Calculated properties

Within HSE, the complex formed by interstitial O and interstitial O in α-quartz SiO₂ (remark: O_i–O_i(-3) is lower with its parts further apart; O_i–O_i(-3) may not be converged) is found to have a (-2/-3) defect level above the top of the valence band of 7.05 eV and a (-2/-3) defect level below the bottom of the conduction band of 0.73 eV.
Cd on Ag's site in Ag2CdGeS4 (Pmn21) was studied in r²SCAN with HSE06 band edges (remark: further charges may be stable), where its (+1/0) defect level above the top of the valence band equals 1.73 eV and its donor ionization energy (+1/0) equals 0.03 eV.
Interstitial H in monoclinic Bi₂Te₄O₁₁ was studied in r²SCAN with HSE06 band edges (remark: further charges may be stable), where its (+1/-1) defect level above the top of the valence band equals 2.98 eV and its (+1/-1) defect level below the bottom of the conduction band equals 1.09 eV.
Within r²SCAN+rVV10 with HSE06 band edges, Se vacancy in Tc3Se4I (P21/c) (site 4e at 0.3 0.6 0.26) is found to have a (+1/0) defect level above the top of the valence band of 0.29 eV and a donor ionization energy (+1/0) of 1.16 eV.
Within HSE, La on Ca's site in CaB4S7 (Pmn21) is found to have a (+1/-1) defect level above the top of the valence band of 2.77 eV and a (+1/-1) defect level below the bottom of the conduction band of 1.00 eV.
Within HSE, a B vacancy in B₂AsP (P4̄m2) (remark: further charges may be stable) is found to have a (+1/0) defect level above the top of the valence band of 0.13 eV, a donor ionization energy (+1/0) of 1.67 eV, an acceptor ionization energy (0/-1) of 0.82 eV, a (0/-1) defect level below the bottom of the conduction band of 0.99 eV, a (-1/-2) defect level above the top of the valence band of 1.30 eV and a (-1/-2) defect level below the bottom of the conduction band of 0.51 eV.
Interstitial Mo in Pb2ZrTiO6 (R3m) was studied in HSE (remark: further charges may be stable), where its (+6/+4) defect level above the top of the valence band equals 1.56 eV, its (+6/+4) defect level below the bottom of the conduction band equals 2.34 eV, its (+2/+1) defect level above the top of the valence band equals 2.77 eV and its (+2/+1) defect level below the bottom of the conduction band equals 1.13 eV.
Within r²SCAN with HSE06 band edges, a substitutional F impurity at the O site in tetragonal NbDyO₄ (remark: 4f levels left out) is found to have a (+1/0) defect level above the top of the valence band of 4.12 eV and a donor ionization energy (+1/0) of 1.34 eV.
A Cl vacancy in CdC₄N₂H₄Cl₂ (C2/m) was studied in DD-RSH-CAM (remark: further charges may be stable), where its (+1/0) defect level above the top of the valence band equals 4.57 eV, its donor ionization energy (+1/0) equals 1.16 eV, its acceptor ionization energy (0/-1) equals 4.85 eV and its (0/-1) defect level below the bottom of the conduction band equals 0.88 eV.
A substitutional Ti impurity at the Si site in SiS₂ (P2₁/c) was studied in HSE, where its acceptor ionization energy (0/-1) equals 2.74 eV and its (0/-1) defect level below the bottom of the conduction band equals 1.34 eV.
A C vacancy in Ho₂Si₄CN₆ (P2₁/c) was studied in HSE (remark: further charges may be stable; 4f levels left out), where its (+4/+2) defect level above the top of the valence band equals 0.36 eV, its (+4/+2) defect level below the bottom of the conduction band equals 4.06 eV, its (+2/0) defect level above the top of the valence band equals 2.24 eV, its (+2/0) defect level below the bottom of the conduction band equals 2.19 eV, its acceptor ionization energy (0/-1) equals 3.40 eV and its (0/-1) defect level below the bottom of the conduction band equals 1.02 eV.
Within r²SCAN with HSE06 band edges, a substitutional N impurity at the O site in CaSr₂O₃ (P3̄m1) (Wyckoff 2d, x = 1/3, y = 2/3, z = 0.85) is found to have a (+1/0) defect level above the top of the valence band of 1.20 eV and a donor ionization energy (+1/0) of 3.67 eV.
Interstitial H in dreyerite (VBiO₄) was studied in DD-RSH-CAM (remark: further charges may be stable), where its (+1/0) defect level above the top of the valence band equals 2.20 eV and its donor ionization energy (+1/0) equals 2.48 eV.
Within r²SCAN+rVV10 with HSE06 band edges, Te vacancy in BaAgTeF (P4/nmm) is found to have a (+2/+1) defect level above the top of the valence band of 0.29 eV, a (+2/+1) defect level below the bottom of the conduction band of 2.23 eV, a (+1/0) defect level above the top of the valence band of 0.37 eV, a donor ionization energy (+1/0) of 2.15 eV, an acceptor ionization energy (0/-1) of 2.09 eV and a (0/-1) defect level below the bottom of the conduction band of 0.43 eV.
A Ba vacancy in GaNdBaO₄ (P2₁2₁2₁) was studied in DD-RSH-CAM (remark: further charges may be stable; 4f levels left out), where its (+2/0) defect level above the top of the valence band equals 1.46 eV, its (+2/0) defect level below the bottom of the conduction band equals 5.29 eV, its (0/-2) defect level above the top of the valence band equals 2.29 eV and its (0/-2) defect level below the bottom of the conduction band equals 4.46 eV.
Within HSE, a Se vacancy in Mg₂TeSe (Cm) (on the 2a site, fractional coordinates 0.93, 0, 0.29) is found to have a (+2/0) defect level above the top of the valence band of 1.52 eV, a (+2/0) defect level below the bottom of the conduction band of 1.50 eV, an acceptor ionization energy (0/-1) of 2.80 eV and a (0/-1) defect level below the bottom of the conduction band of 0.22 eV.
Within r²SCAN+rVV10 with HSE06 band edges, a substitutional Li impurity at the Zn site in Zn₂CdMg₂Te₅ (I4̄m2) is found to have an acceptor ionization energy (0/-1) of 0.12 eV and a (0/-1) defect level below the bottom of the conduction band of 2.21 eV.
Measurements on CdS (P63mc) find a defect level below the conduction band of 0.03 eV (for In, donor, Cd site) and a defect level below the conduction band of 33.8 meV (for In, donor, Cd site). A substitutional In impurity at the Cd site in wurtzite CdS was studied in HSE (remark: further charges may be stable), where its (+1/0) defect level above the top of the valence band equals 2.20 eV and its donor ionization energy (+1/0) equals 0.03 eV.
Within r²SCAN with HSE06 band edges, Ru vacancy in Ta2RuPtSn2 (I-42d) (remark: further charges may be stable) is found to have a (+2/+1) defect level above the top of the valence band of 1.14 eV, a (+2/+1) defect level below the bottom of the conduction band of 0.30 eV, a (+1/0) defect level above the top of the valence band of 1.25 eV and a donor ionization energy (+1/0) of 0.19 eV.
Within DD-RSH-CAM, a substitutional C impurity at the Bi site in BiMgBaF (P4/nmm) is found to have an acceptor ionization energy (0/-1) of 0.98 eV and a (0/-1) defect level below the bottom of the conduction band of 0.73 eV.
Within HSE, a Zn vacancy in 6H-ZnS (P6₃mc) (on the 2b lattice site, (x, y, z) = (1/3, 2/3, 0.83)) (remark: further charges may be stable) is found to have a (+2/0) defect level above the top of the valence band of 0.61 eV, a (+2/0) defect level below the bottom of the conduction band of 2.78 eV, a (0/-2) defect level above the top of the valence band of 0.99 eV and a (0/-2) defect level below the bottom of the conduction band of 2.40 eV.
Within HSE, an O vacancy in orthorhombic TiLa₂O₅ (4c site (0.26, 0.25, 0.38)) (remark: further charges may be stable) is found to have a (+2/0) defect level above the top of the valence band of 4.15 eV and a (+2/0) defect level below the bottom of the conduction band of 0.98 eV.
F on O's site next to Sr on Hf's site in monoclinic HfO2 (P21/c) was studied in PBE0 (remark: at or just beyond a band edge in HSE06), where its (-1/-2) defect level above the top of the valence band equals 6.16 eV and its (-1/-2) defect level below the bottom of the conduction band equals 0.29 eV.
Within HSE, interstitial Hg in ZnHg₂Te₃ (Cc) (remark: further charges may be stable) is found to have a (+2/+1) defect level above the top of the valence band of 0.65 eV, a (+2/+1) defect level below the bottom of the conduction band of 0.01 eV, a (+1/0) defect level above the top of the valence band of 0.66 eV and a donor ionization energy (+1/0) of 0.00 eV.